{"compound": "Mg3LuSc2", "space_group": "P-3m1", "method": "PET-OMAD-S (machine-learned potential)", "E_form [eV atom⁻¹]": -0.01}